DFT results

Compound	Method	Remark	Result
cubic potassium oxide (111) covered by fcc copper (111), lattice match 2	r2SCAN+rVV10	this method failed a lab check: work of separation	work of separation (WoS) 0.573 J/m²
hexagonal ruthenium (0001) covered by hexagonal palladium silicide (10-10), lattice match 2	r2SCAN+rVV10	-	work of separation (WoS) 3.95 J/m²; shortest interfacial contact distance 2.45 angstrom; work function difference (Pd2Si minus Ru) -0.365 eV
P213 PtAl(100) on I-42d AgInS2(110)	r2SCAN+rVV10	this method failed a lab check: work of separation	work of separation (WoS) 1.30 J/m²
Fm-3m ZrC(100) on Fm-3m HfC(100)	r2SCAN+rVV10	-	work of separation (WoS) 4.12 J/m²; shortest interfacial contact distance 2.33 angstrom; work function difference (ZrC minus HfC) -0.170 eV
tetragonal silver gallium selenide (101) covered by tetragonal zinc tin arsenide (101)	r2SCAN+rVV10	-	interfacial separation energy per unit area 0.94 J/m²; shortest interfacial contact distance 2.43 angstrom
R-3m RbLaSe2(0001) on P63/mmc BN(0001)	r2SCAN+rVV10	-	work of separation (WoS) 0.176 J/m²; shortest interfacial contact distance 3.35 angstrom; interfacial dipole energy -0.0381 eV
F-43m CdS(110) on R-3m NaInS2(10-14)	r2SCAN+rVV10	-	work of separation (WoS) 0.599 J/m²; shortest interfacial contact distance 2.62 angstrom; interfacial dipole energy 0.954 eV
α-BaCu2S2 (100) covered by α2-Ti3Al (0001)	r2SCAN+rVV10	this method failed a lab check: work of separation	work of separation (WoS) 3.23 J/m²
Fm-3m NaCl(100) on Pm-3m LaAlO3(110)	r2SCAN+rVV10	-	work of separation (WoS) 0.398 J/m²; shortest interfacial contact distance 2.28 angstrom; interfacial dipole energy -0.761 eV
tetragonal bismuth oxyiodide (001) covered by tetragonal Ti5Se4 (110)	r2SCAN+rVV10	this method failed a lab check: work of separation	work of separation (WoS) 0.34 J/m²
orthorhombic platinum digermanide (101) covered by cubic ZrRu (100)	r2SCAN+rVV10	-	work of separation (WoS) 3.94 J/m²; shortest interfacial contact distance 2.72 angstrom
hexagonal gallium nitride (10-10) covered by hexagonal potassium bismuthide (0001)	r2SCAN+rVV10	-	work of separation (WoS) 1.07 J/m²; shortest interfacial contact distance 2.68 angstrom; interfacial dipole energy -2.94 eV